Computed values

Within r2SCAN shifted to the HSE06 gap, SrZnMnSe3 (Cmcm) is found to have a n (E ∥ a, λ = 589 nm) of 2.61, a refractive index n_b at 589 nm of 2.56 and a refractive index n in the crystallographic c direction at λ = 589 nm of 2.62.
Within HSE06+D3, Li2SeI6 (R-3) is found to have a length of lattice vector a of 7.149 Å, a length of lattice vector c of 20.54 Å, a crystal density of 4.683 g/cm^3, a ⟨d_NN⟩ of 2.824 Å and an average interlayer spacing of 6.845 Å.
ordered Bi2Se1.5S1.5 (Pmc21) was studied in r2SCAN+rVV10, where its rms vibrational amplitude of bismuth along a single axis at T = 298 K equals 0.122 Å, its rms vibrational amplitude of selenium along a single axis at T = 298 K equals 0.110 Å and its rms vibrational amplitude of sulfur along a single axis at T = 298 K equals 0.112 Å.
Within GGA-PBEsol, P-site Sb (Sb_P) in Rh4SiP (R-3m) (site fraction 1/4) is found to have a substitution energy of 2.27 eV.
C6H7ClO4S (P212121) was studied in r2SCAN+rVV10, where its Cl NQCC (absolute value) equals 69.0 MHz and its highest-frequency Cl NQR line equals 34.6 MHz.
monolayer PtS2 on Cu(100) was studied in r2SCAN+rVV10 with HSE06 band edges (remark: this method failed a lab check: a barrier's change between two contacts, against spectra), where its Φ_Bn equals 1.018 eV and its Φ_Bp equals 1.633 eV.
Within r2SCAN+D3(BJ), TaPt2S3Se3 (P3m1) (-2.4% uniaxial deformation along [1-100]) is found to have a minimum optical phonon frequency ω_min at the Γ point (imaginary modes negative) of 20.17 cm^-1.
Zn3Fe2SiS8 (Pc) (transition: Curie) was studied in r2SCAN linear response, where its Curie temperature T_C in the mean-field approximation (linear-response method) equals 1514 K, its Curie-Weiss temperature from linear response equals -1389 K and its magnon band width W_mag (linear-response method) equals 186 meV.
the Zn (0001)/YSb (100) interface was studied in r2SCAN+rVV10, where its work of separation equals 0.93 J/m², its minimum interfacial distance equals 2.68 Å and its junction contact potential equals 0.07 eV.
Within r2SCAN+U shifted to the HSE06 gap, LiVP2O7 (P21) is found to have a refractive index at 589 nm nearly normal to the ab plane of 1.66, a refractive index n_b at 589 nm of 1.68 and a RI at 589 nm (vibration direction 6° from a) of 1.71.
Within PBEsol+D3(BJ), the (100) facet of BaAl2S4 (I422) (7.7 Å thick layer) is found to have a surface electron affinity of 2.84 eV.
Within r2SCAN+U, CeHg2In3Br6 (C2/m) is found to have a V/N of 36.6 Å^3/atom.
Within r2SCAN, for the best-conducting or the mean polarisation, Sc4Mg3Co (P4/mmm) (remark: above a zero of ε1 at 2.14 eV that is too damped to count) is found to have an energy ħω_pl of the lowest plasma resonance (highest-conductivity or mean polarisation) of 12.44 eV.
Cs3CeDy3Se8 (R-3m) was studied in r2SCAN+rVV10 shifted to the HSE06 gap, where its zero-frequency electronic refractive index equals 2.28, its electronic dielectric constant equals 5.18, its index of refraction n for 589 nm light equals 2.53, its long-wavelength Δn equals 0.172, its optical anisotropy Δn (589 nm) equals 0.356 and its direct absorption onset at α = 1 μm⁻¹ equals 2.28 eV.
Within r2SCAN+rVV10 with HSE06 band edges, a Ti (0001)/LaScO3 (010) stack is found to have a Φ_Bn of 1.92 eV.
Within LDA, RbZnAs (P-6m2) is found to have a ΔE_f of -0.42 eV per atom.
Cs3As2F9 (P-3m1) was studied in r²SCAN, where its formation energy relative to the convex hull equals 38 meV atom⁻¹, its cohesive energy equals 3.73 eV per atom and its crystal density equals 4.01 g/cm^3.
Within LAK, Ti2Ta4CN5 (P3m1) is found to have a net magnetic moment μ of 0.16 μB/atom.
Hole carriers in Au3NbTe2Se2 (Cmm2) was studied in r2SCAN+SOC (remark: The undoped crystal's own electrons and holes change the coefficient by 10 μV/K or more up to 10¹⁸ per cm³ at 900 K, and the second set's often at heavier doping and lower temperature too. Those values hang on the gap, and on giving electrons and holes the same relaxation time. r2SCAN usually makes a gap too narrow. HSE06 gives these bands a gap of 1.46 eV), where its max. power factor/τ (T = 300 K) equals 7.9 ×10¹⁰ W/(m K² s), its max. power factor/τ (T = 600 K) equals 26 ×10¹⁰ W/(m K² s) and its max. power factor/τ (T = 900 K) equals 45 ×10¹⁰ W/(m K² s).
tetragonal SrMoO4 (at a pressure of 8 GPa) was studied in HSE, where its average electron effective mass equals 2.46 mₑ.
Sc3MoC4 (Immm) was studied in r²SCAN, where its Sc 3d partial density of states at the Fermi level per eV per Sc atom equals 0.32, its Mo 4d partial density of states at the Fermi level per eV per Mo atom equals 0.69 and its C 2p partial density of states at the Fermi level per eV per C atom equals 0.22.
Within r2SCAN+U, In2VO5 (Pna21) is found to have a formation energy relative to the convex hull of 0.0 meV atom⁻¹ and a crystal density of 6.39 g/cm^3. As measured, In2VO5 (Pnma) has a density of 6.52 g/cm³ (single crystal, measured density).
Within r2SCAN+rVV10 shifted to the HSE06 gap, TlTcH2Br8 (C2/m) is found to have a calculated absorption onset relative to the band gap of 0.15 eV, a direct absorption onset at α = 10 μm⁻¹ of 1.06 eV and a limiting efficiency of a 0.5-micrometre-thick solar cell based on the direct absorption spectrum of 25.3 %.
Ba2Ag5AmS6 (C2/m) was studied in r²SCAN, where its average Ag Bader charge equals 0.34 e, its average Ba Bader charge equals 1.49 e, its average Am Bader charge equals 1.74 e and its average S Bader charge equals -1.07 e.